compound  method  remark  n-type barrier height [eV]  p-type barrier height [eV]
cubic SrTiO3(100) with a tetragonal NbGa3(001) overlayer  r2SCAN+rVV10 with HSE06 band edges  this method failed a lab check: a barrier's change between two metals on one substrate  0.460  2.88
Yb/GaSb(110) interface  r2SCAN with HSE06 band edges  this method failed a lab check: a barrier's change between two contacts on one III–V crystal; this method failed a lab check: a barrier's change between two nitrides or other such compounds on Si or Ge  0.158  0.379
cubic SnF3(100) with a tetragonal FePt(001) overlayer  r2SCAN+rVV10 with HSE06 band edges  this method failed a lab check: a barrier's change between two metals on one substrate  0.38  3.59
trigonal Te(10-10) with a cubic TiN(100) overlayer  r2SCAN+rVV10 with HSE06 band edges  this method failed a lab check: a barrier's change between two metals on one substrate  0.234  0.178